At the r2SCAN level, SrMgH4 (Cmc2_1, No. 36) (T = 300 K) shows a median speed of heat-carrying phonons along the highest-κ direction of 2.9 km s⁻¹ and a median τ_ph (heat carriers, highest-κ direction) of 3.0 ps.
According to r2SCAN+rVV10, β-GeS2 (T = 300 K) has a median speed of heat-carrying phonons along the highest-κ direction of 1.4 km s⁻¹ and a median τ_ph (heat carriers, highest-κ direction) of 8.4 ps.
At the r2SCAN level, ZnPtTeO6 (P-31c, No. 163) (T = 300 K) shows a median speed of the phonons responsible for heat conduction along the hardest heat-flow direction of 1.7 km s⁻¹ and a median lifetime of heat-carrying phonons along the direction of lowest thermal conductivity of 13 ps.
According to r2SCAN, KSb(PO4)2 (R-3, No. 148) (T = 300 K) has a median speed of the phonons responsible for heat conduction along the hardest heat-flow direction of 1.4 km s⁻¹ and a median lifetime of heat-carrying phonons along the direction of lowest thermal conductivity of 5.0 ps.
At the r2SCAN+rVV10 level, Ga3AlSe4 (P63mc) (at 300 K) shows a median speed of the phonons responsible for heat conduction along the hardest heat-flow direction of 1.2 km s⁻¹ and a median lifetime of heat-carrying phonons along the direction of lowest thermal conductivity of 79 ps.
At the r2SCAN+rVV10 level, Mn3PtS8 (R-3m, No. 166) (T = 600 K) shows a median speed of the phonons responsible for heat conduction along the hardest heat-flow direction of 1.6 km s⁻¹.
According to r2SCAN, KAlP4O12 (C2/m, No. 12) (T = 300 K) has a median speed of the phonons responsible for heat conduction along the hardest heat-flow direction of 1.4 km s⁻¹.
According to r2SCAN, Na2PtSe2 (Cmc21) (at 300 K) has a median speed of the phonons responsible for heat conduction along the hardest heat-flow direction of 1.1 km s⁻¹ and a median lifetime of heat-carrying phonons along the direction of lowest thermal conductivity of 12 ps.